Simulation summary

emplectite (CuBiS₂)
functional: r2SCAN+rVV10
mean energy of the filled sulfur 3p states measured from the valence band edge: -3.72 eV

trigonal rubidium calcium neptunium bromide RbCaNpBr₆ (P-31c, trigonal)
functional: r2SCAN+U
mean energy of the filled bromine 4p states measured from the valence band edge: -2.33 eV

CsIn2VCl6 (P21/c)
functional: r2SCAN+U+rVV10
mean energy of the filled vanadium 3d states measured from the valence band edge: -2.65 eV
number of electrons in occupied 3p states per Cl atom: 5.5
mean energy of the filled chlorine 3p states measured from the valence band edge: -3.50 eV

monoclinic cesium magnesium tin telluride Cs₂Mg₂SnTe₄ (C2/m, monoclinic)
functional: r2SCAN+rVV10
mean energy of the filled tellurium 5s states measured from the valence band edge: -10.84 eV
number of electrons in occupied 5p states per Te atom: 5.1
mean energy of the filled tellurium 5p states measured from the valence band edge: -2.22 eV